First-principles data

At the DFT-r2SCAN level, La₃Al₂Ge₄ [C2/m, #12] shows a states at the Fermi level of 0.40 per eV per atom.
According to r2SCAN+rVV10 shifted to the HSE06 gap, HgNpSnBr₆ [P312, #149] has a refractive index at long wavelengths of 2.22, an electronic permittivity of 4.93, a refractive index at 589 nm of 2.16, a birefringence at long wavelengths of 0.046, a birefringence at 589 nm of 0.169 and an onset of direct absorption at 1 per μm of 1.14 eV.
According to r2SCAN's bands fitted to HSE06's (with spin-orbit coupling), CuGaSiSe4 [I-4] has a band gap of the bands used, in HSE06 with spin-orbit coupling of 2.54 eV.
According to DFT-r2SCAN, Fe₂TiSn [P4/mmm, #123] has a plasma frequency of 4.33 eV, a rms Fermi velocity of 4.53 ×10⁵ m/s, a resistivity times mean free path of 13.3 ×10⁻¹⁶ Ω m², a lowest plasma frequency of 3.64 eV, a highest plasma frequency of 5.46 eV and a resistivity times mean free path along best axis of 9.93 ×10⁻¹⁶ Ω m².
According to r2SCAN+rVV10, K₂PbNpSe₄ [P2/m, #10] has a mean electron mass of 13.00 electron masses.
According to HSE06+SOC, holes in the valence band of Tl₃ScF₆ [Fm3̄m, #225] has a highest power factor over relaxation time (300 K) of 20 ×10¹⁰ W/(m K² s), a highest power factor over relaxation time (600 K) of 31 ×10¹⁰ W/(m K² s) and a highest power factor over relaxation time (900 K) of 32 ×10¹⁰ W/(m K² s).
At the r2SCAN+SOC level, holes in the valence band of La₂GaN₃ [C2/c, #15] shows a Seebeck coefficient at 300 K (doping 1e+18 per cm³) of 596 μV/K, a Seebeck coefficient at 300 K (doping 1e+19 per cm³) of 399 μV/K, a Seebeck coefficient at 300 K (doping 1e+20 per cm³) of 215 μV/K and a Seebeck coefficient at 300 K (doping 1e+21 per cm³) of 81 μV/K.
According to DFT-r2SCAN, scheelite-type ScVO4 [I41/a] (-1.5% biaxial strain in the (001) plane) has a lowest optical phonon at the zone centre (negative if imaginary) of 178.4 cm⁻¹, a mean electronic relative permittivity of 5.518, a long-wavelength refractive index (mean over directions) of 2.349 and a birefringence (extraordinary less ordinary index) of -0.165.